Simulation summary

At the DFT (r2SCAN) level, calciotantite (CaTa4O11) (T = 300 K) shows an a-axis lattice thermal conductivity of 2.1 W/m·K, a lattice thermal conductivity along the b axis of 2.1 W/m·K and a c-axis phonon thermal conductivity k_ph of 3.4 W/m·K. According to DFT (r2SCAN), a PbAl2O4(120) slab [Ama2] (terminated by half a plane of O over O and Al, from the bulk band edges) has a surface electron affinity of 2.48 eV. According to DFT (r2SCAN), Ag5SiO4 [Pnnm] has a mean Bader atomic volume of silver of 17.6 Å^3, a mean Bader atomic volume of silicon of 2.8 Å^3 and a mean Bader atomic volume of oxygen of 12.7 Å^3. At the r²SCAN+U level, Fe2InO4 [C2/m] shows a mean atoms-in-molecules (AIM) charge on Fe of 1.67 e, a mean atoms-in-molecules (AIM) charge on In of 1.95 e and a mean atoms-in-molecules (AIM) charge on O of -1.32 e. At the r²SCAN with HSE06 band edges level, F substituting for O in ZnMo2O7 [P2_1] (at (0.25, 0.79, 0.41), Wyckoff 2a) shows a no. of unpaired electrons for defect charge +1 of 0.00 and a no. of unpaired electrons for defect charge 0 of 1. At the AM05 level, Sr2BiH2 [I4/mmm] shows a theoretical VBM–CBM gap of 0.00 eV. According to DFT (r2SCAN), VPd5Pt5 [P1] has a shortest V–Pd bond length of 2.67 Å, a shortest V–Pt bond length of 2.67 Å, a shortest Pd–Pt bond length of 2.69 Å and a Pt–Pt nearest-neighbor distance of 2.74 Å. At the r²SCAN+rVV10 level, a random alloy of Cu2CdGeTe2Se2 [I-42m] shows a ΔH_mix of 14.4 meV/atom, a regular-solution interaction parameter of 0.115 eV per shared site, a crystal density of 5.93 g cm⁻³ and a deviation from Vegard's law, (V − V_Vegard)/V_Vegard of 0.0 %. At the r²SCAN+rVV10 level, BaMgGe [P4/nmm] shows a formation energy of -0.66 eV atom⁻¹. According to DFT (r2SCAN), Ba3CaRuO6 [R-3c] has a shortest Ru–O bond length of 2.04 Å, a shortest Ca–O bond length of 2.36 Å and a shortest Ba–O bond length of 2.69 Å. According to hybrid DFT (HSE06), K3LuP2 [Ibam] has a theoretical E_g^dir of 1.78 eV and a theoretical SOC-corrected band gap of 1.77 eV. According to DFT (r2SCAN), La2Cu3 [Cmce] has an interband imaginary permittivity ε″ at 0.5 eV of 90, an interband imaginary permittivity ε″ at 0.75 eV of 66, an interband imaginary permittivity ε″ at 1 eV of 53, an interband imaginary permittivity ε″ at 1.25 eV of 37, an interband imaginary permittivity ε″ at 1.5 eV of 31 and an interband imaginary permittivity ε″ at 2 eV of 17.